Simulation summary

Task: estimate the r2SCAN meta-GGA result for diniobium nitride [P-3m1, #164].
Answer: bulk modulus 245 GPa

Task: estimate the r2SCAN+rVV10 result for Cs2 Mn3 S4 [Ibam, #72].
Answer: bulk modulus 32 GPa

Q: What does r2SCAN meta-GGA give for Pd3 Si2 Sr2 [C2/m, #12]?
A: The bulk modulus is 70 GPa.

Task: estimate the r2SCAN meta-GGA result for Nd1 O3 Ru1 [Pnma, #62].
Answer: bulk modulus 200 GPa

Task: estimate the PET-OMAD-S (machine-learned potential) result for Lu3 N4 Zr2 [P-3m1, #164].
Answer: bulk modulus 178 GPa

Task: estimate the r2SCAN meta-GGA result for Cm2Zr2O7 [Fd-3m].
Answer: bulk modulus 175 GPa

Task: estimate the r2SCAN meta-GGA result for Cu2GeO3 [Cc].
Answer: bulk modulus 81 GPa

Q: What does r2SCAN meta-GGA give for As3 Cu2 La2 O1 [P2$_1$/m, #11]?
A: The bulk modulus is 83 GPa.

Task: estimate the r2SCAN+rVV10 result for ThPtGa3 [I4mm].
Answer: bulk modulus 124 GPa

Task: estimate the r2SCAN meta-GGA result for Cu5 Pd1 [Cmmm, #65].
Answer: bulk modulus 167 GPa

Q: What does r2SCAN meta-GGA give for Ag1 Mg2 Zn6 [C2/m, #12]?
A: The bulk modulus is 75 GPa.

Q: What does r2SCAN meta-GGA give for B2 iron rhodium?
A: The bulk modulus is 216 GPa.